Calculated properties

## Cd₂PbS₂Se in P1, #1
HSE06 results
unit-cell volume: 297.6 Å³
number of atoms in the cell: 12
volume per atom: 24.80 Å³

## Zn₈S₃Se₄Te in P4/mmm, #123
PBEsol results
volume of the conventional unit cell: 289.7 Å³
number of formula units Z: 1

## LaY₅Sc₂O₁₂ in P1, #1
PBEsol results
unit cell volume (20 atoms): 284.4 Å³
volume per atom: 14.22 Å³

## W₂N in Pmmn, #59
MS-B86bl results
cell volume (Z = 2): 72.42 Å³

## LaTeF in P6₃mc, #186
rSCAN results
cell volume V: 168.4 Å³
number of formula units Z: 2

## Lu4TaC4 in C2/m
r2SCAN results
unit-cell volume: 547.6 Å³
number of formula units Z: 4

## sudovikovite (PtSe₂)
vdW-DF-C09 results
cell volume V (Z = 1): 60.97 Å³

## BaTlGa in P6₃mc, #186
r2SCAN results
cell volume: 186.4 Å³
number of formula units Z: 2

## Pt₂SSe₃ in P3m1, #156
PBE+D3(BJ) results
cell volume V: 114.6 Å³
number of formula units Z: 1

## Mg₂InN in P6₃/mmc, #194
r2SCAN results
unit cell volume: 135.4 Å³
number of atoms in the cell: 8

## RaCu₂O₃ in Cmmm, #65
r2SCAN+U results
unit cell volume (12 atoms): 190.4 Å³
volume per atom: 15.87 Å³

## MnP-type MoAs in Pnma, #62
PET-MAD-S 1.6 (machine-learned potential) results
unit cell volume: 130.9 Å³
number of atoms in the cell: 8

## Mg₃Au in P6₃/mmc, #194
PBE results
volume of the conventional unit cell: 163.7 Å³
number of atoms in the cell: 8
volume per atom: 20.46 Å³

## C4N5S3 in P-1
LDA results
unit cell volume: 288.1 Å³
number of atoms in the cell: 24

## TiVMo₂N₄ in P6̄m2, #187
r2SCAN results
unit cell volume: 76.01 Å³
number of formula units Z: 1

## GaP₃N₆ in P4₃2₁2, #96
r2SCAN+rVV10 results
unit cell volume (Z = 4): 424.0 Å³

## Sc4Cu4Al4In3Sn in Immm
MACE-MPA-0 (machine-learned potential) results
volume of the conventional unit cell: 576.7 Å³
number of atoms in the cell: 32

## MoSO₆ in Pmn2₁, #31
rev-vdW-DF2 results
unit cell volume (16 atoms): 219.4 Å³

## CsInTe₂ in C2/c, #15
PBE results
volume of the conventional unit cell (Z = 16): 2927 Å³

## TlAgPb₂Te₂ in P3m1, #156
r2SCAN+rVV10 results
volume of the unit cell (6 atoms): 220.7 Å³

## ScIn2AlN4 in C2/m
MACE-MPA-0 (machine-learned potential) results
unit cell volume: 184.3 Å³
number of atoms in the cell: 16

## Au₂In₂Bi in P3m1, #156
SevenNet-l3i5 (machine-learned potential) results
unit cell volume: 131.1 Å³
number of atoms in the cell: 5

## Co₂FeZn in P4/mmm, #123
TM results
unit cell volume (Z = 1): 44.85 Å³

## Pb₂ZrTiO₆ in Amm2, #38
PBEsol results
unit cell volume (20 atoms): 270.9 Å³